Crystal	Symmetry	System	Functional	Result	observed
Mg5MoRh6	Immm	-	DFT (r2SCAN)	energy above hull 0.0 meV/atom; cohesive energy 4.38 eV/atom; states at Fermi level 0.37 per eV per atom; unenhanced Sommerfeld coefficient 10.6 mJ/(mol K²); density 7.83 g/cm³	-
YbPtIn4	Cmcm	-	DFT (r2SCAN)	energy above hull 13 meV/atom; cohesive energy 3.48 eV/atom; states at Fermi level 0.46 per eV per atom; unenhanced Sommerfeld coefficient 6.54 mJ/(mol K²); density 9.86 g/cm³; formation energy with spin-orbit coupling -0.591 eV/atom	-
tetragonal Cs<sub>7</sub>Cd<sub>3</sub>Br<sub>13</sub>	I4/mcm	-	r2SCAN+rVV10	vibrational entropy (50 K) 345 J/(mol K); vibrational entropy (100 K) 662 J/(mol K); vibrational entropy (200 K) 1033 J/(mol K); vibrational entropy (298 K) 1256 J/(mol K); vibrational entropy (600 K) 1654 J/(mol K); vibrational entropy (1000 K) 1946 J/(mol K)	-
orthorhombic Nb<sub>3</sub>GeC	Cmcm	-	DFT (r2SCAN)	energy above hull 0.0 meV/atom; cohesive energy 6.79 eV/atom; states at Fermi level 0.45 per eV per atom; unenhanced Sommerfeld coefficient 5.30 mJ/(mol K²); density 8.17 g/cm³	-
tetragonal Cr<sub>2</sub>Pt<sub>3</sub>Cu	P4/mmm	-	PBEsol+DMFT	electronic heat capacity coefficient γ 36.990 mJ/(mol K²)	-
Ag6ThBr12	R-3	-	r2SCAN+rVV10	energy above hull 62 meV/atom; cohesive energy 3.02 eV/atom; states at Fermi level 0.29 per eV per atom; unenhanced Sommerfeld coefficient 12.9 mJ/(mol K²); density 5.58 g/cm³; formation energy with spin-orbit coupling -0.748 eV/atom	-
tetragonal Sc<sub>3</sub>RuCu<sub>2</sub>	P4/mmm	-	PBEsol+DMFT	electronic heat capacity coefficient γ 9.426 mJ/(mol K²)	-
Zr4Rh7Ga6	Im-3m	-	DFT (r2SCAN)	energy above hull 60 meV/atom; cohesive energy 5.40 eV/atom; states at Fermi level 0.85 per eV per atom; unenhanced Sommerfeld coefficient 34.2 mJ/(mol K²); density 9.19 g/cm³	-
orthorhombic Ta<sub>3</sub>B<sub>4</sub>	Immm	-	DFT (r2SCAN)	energy above hull 0.0 meV/atom; cohesive energy 7.77 eV/atom; states at Fermi level 0.24 per eV per atom; unenhanced Sommerfeld coefficient 4.06 mJ/(mol K²); density 13.49 g/cm³; formation energy with spin-orbit coupling -0.826 eV/atom	density = 13.6 g/cm³ (Nb3B4 type, X-ray)
orthorhombic Ti<sub>2</sub>Ni<sub>2</sub>Zn	Immm	-	DFT (r2SCAN)	energy above hull 64 meV/atom; cohesive energy 4.36 eV/atom; states at Fermi level 1.02 per eV per atom; unenhanced Sommerfeld coefficient 11.95 mJ/(mol K²); density 6.76 g/cm³	-
orthorhombic La<sub>2</sub>CoNi	Amm2	-	DFT (r2SCAN)	energy above hull 89 meV/atom; cohesive energy 4.39 eV/atom; states at Fermi level 0.66 per eV per atom; unenhanced Sommerfeld coefficient 6.24 mJ/(mol K²); density 6.81 g/cm³	-
GaAs	-	-	DFT (r2SCAN)	vibrational entropy (50 K) 6.8 J/(mol K); vibrational entropy (100 K) 21.2 J/(mol K); vibrational entropy (200 K) 46.6 J/(mol K); vibrational entropy (298 K) 64.4 J/(mol K); vibrational entropy (600 K) 97.8 J/(mol K); vibrational entropy (1000 K) 123.0 J/(mol K)	standard entropy = 15.34 cal/(mol K) (single crystal, 298 K)
monoclinic AgTa<sub>2</sub>Te<sub>4</sub>	Pm	-	r2SCAN+rVV10, harmonic, at constant volume	harmonic heat capacity at 298 K by r2SCAN 168.7 J/(mol K)	-
double perovskite La2CuIrO6	P-1	-	r2SCAN+U	energy above hull 22 meV/atom; states at Fermi level 0.06 per eV per atom; unenhanced Sommerfeld coefficient 1.5 mJ/(mol K²); density 8.25 g/cm³; formation energy with spin-orbit coupling -2.393 eV/atom	-
orthorhombic Ni<sub>3</sub>RhZn<sub>4</sub>	Pmmm	-	DFT (r2SCAN)	energy above hull 3 meV/atom; cohesive energy 3.47 eV/atom; states at Fermi level 0.26 per eV per atom; unenhanced Sommerfeld coefficient 4.80 mJ/(mol K²); density 9.31 g/cm³	-
tetragonal TaV<sub>2</sub>Sn	P4/mmm	-	DFT (r2SCAN)	energy above hull 42 meV/atom; cohesive energy 5.24 eV/atom; states at Fermi level 0.51 per eV per atom; unenhanced Sommerfeld coefficient 4.80 mJ/(mol K²); density 9.90 g/cm³; formation energy with spin-orbit coupling -0.104 eV/atom	-
cubic AgCo<sub>5</sub>S<sub>8</sub>	F-43m	-	DFT (r2SCAN)	energy above hull 20 meV/atom; cohesive energy 4.05 eV/atom; states at Fermi level 0.32 per eV per atom; unenhanced Sommerfeld coefficient 10.4 mJ/(mol K²); density 4.97 g/cm³	-
tetragonal VCo<sub>3</sub>Al<sub>2</sub>	P4/mmm	+2.4% uniaxial strain along [001]	PBEsol+DMFT	electronic heat capacity coefficient γ 28.092 mJ/(mol K²)	-
orthorhombic Sr<sub>3</sub>LaTi<sub>4</sub>O<sub>12</sub>	Amm2	-	r2SCAN+U	energy above hull 0.0 meV/atom; states at Fermi level 0.15 per eV per atom; unenhanced Sommerfeld coefficient 7.0 mJ/(mol K²); density 5.42 g/cm³	-
Sc5Co4Sn	P4/mmm	-	PBEsol+DMFT	electronic heat capacity coefficient γ 16.94 mJ/(mol K²)	-
tetragonal Cs<sub>2</sub>AgSnCl<sub>6</sub>	I4/mmm	-	r2SCAN+rVV10	energy above hull 54 meV/atom; cohesive energy 3.25 eV/atom; states at Fermi level 0.13 per eV per atom; unenhanced Sommerfeld coefficient 3.1 mJ/(mol K²); density 4.04 g/cm³; formation energy with spin-orbit coupling -1.637 eV/atom	-
tetragonal YCu<sub>4</sub>As<sub>2</sub>	P4<sub>2</sub>/mnm	-	DFT (r2SCAN)	energy above hull 49 meV/atom; cohesive energy 4.12 eV/atom; states at Fermi level 0.27 per eV per atom; unenhanced Sommerfeld coefficient 4.41 mJ/(mol K²); density 7.65 g/cm³	-
monoclinic Sn<sub>3</sub>AsTeS	P2<sub>1</sub>/m	-	r2SCAN+rVV10	energy above hull 112 meV/atom; cohesive energy 3.36 eV/atom; states at Fermi level 0.31 per eV per atom; unenhanced Sommerfeld coefficient 4.38 mJ/(mol K²); density 5.34 g/cm³; formation energy with spin-orbit coupling -0.179 eV/atom	-
orthorhombic YAuSnS<sub>3</sub>	Pnma	-	DFT (r2SCAN)	vibrational entropy (50 K) 36.6 J/(mol K); vibrational entropy (100 K) 87.6 J/(mol K); vibrational entropy (200 K) 165.6 J/(mol K); vibrational entropy (298 K) 219.6 J/(mol K); vibrational entropy (600 K) 320.4 J/(mol K); vibrational entropy (1000 K) 396.0 J/(mol K)	-